{"formula": "Ag3NiAl4", "sg": "P4/mmm", "xc": "MACE-MPA-0 (machine-learned potential)", "formation enthalpy [eV atom⁻¹]": -0.18}
{"formula": "C12H12CrO6", "sg": "#146", "xc": "r2SCAN+rVV10", "formation enthalpy [eV atom⁻¹]": -0.41}
{"formula": "RbUO3Cl", "sg": "P21/m", "xc": "r2SCAN meta-GGA", "formation enthalpy [eV atom⁻¹]": -2.93}
{"formula": "Mg8Pd2Ag", "sg": "#8", "xc": "r2SCAN meta-GGA", "formation enthalpy [eV atom⁻¹]": -0.32}